Simulation summary

We ran r²SCAN on Au3In2Sb (space group Cmcm) and found that its mean Bader basin volume (Au) is 23.8 Å³, its mean Bader basin volume (In) is 20.3 Å³ and its mean Bader basin volume (Sb) is 24.5 Å³.

When FrAgPaS3 (space group Cmcm, No. 63) is calculated with r2SCAN+rVV10, the mean Bader basin volume (Fr) is 40.5 Å³, the mean Bader basin volume (Ag) is 19.6 Å³, the mean Bader basin volume (Pa) is 20.2 Å³ and the mean Bader basin volume (S) is 30.0 Å³.

We ran r²SCAN on Ba2Zn3Ga (space group Cm, No. 8) and found that its mean Bader basin volume (Ba) is 30.6 Å³, its mean Bader basin volume (Zn) is 26.4 Å³ and its mean Bader basin volume (Ga) is 28.8 Å³.

We ran r2SCAN+rVV10 on NaVO2(IO3)2·H2O (space group P21, No. 4) and found that its mean Bader basin volume (Na) is 8.3 Å³, its mean Bader basin volume (V) is 7.3 Å³, its mean Bader basin volume (H) is 1.8 Å³, its mean Bader basin volume (I) is 15.5 Å³ and its mean Bader basin volume (O) is 15.7 Å³.

We ran r²SCAN on CaYMg2Au4 (space group P4/mmm, No. 123) and found that its mean Bader basin volume (Ca) is 12.6 Å³, its mean Bader basin volume (Y) is 14.4 Å³, its mean Bader basin volume (Mg) is 6.8 Å³ and its mean Bader basin volume (Au) is 31.1 Å³.

We ran r2SCAN+rVV10 on MgHgSe2 (space group P3m1, No. 156) and found that its mean Bader basin volume (Mg) is 6.4 Å³, its mean Bader basin volume (Hg) is 26.1 Å³ and its mean Bader basin volume (Se) is 32.9 Å³.

We ran r2SCAN+U on Ca2CrVO7 (space group Cm, No. 8) and found that its mean Bader basin volume (Ca) is 12.6 Å³, its mean Bader basin volume (Cr) is 7.5 Å³, its mean Bader basin volume (V) is 7.5 Å³ and its mean Bader basin volume (O) is 17.2 Å³.

When Tl3ZnBr5 (space group I4/mcm, No. 140) is calculated with r2SCAN+rVV10, the mean Bader basin volume (Tl) is 30.1 Å³, the mean Bader basin volume (Zn) is 13.2 Å³ and the mean Bader basin volume (Br) is 34.6 Å³.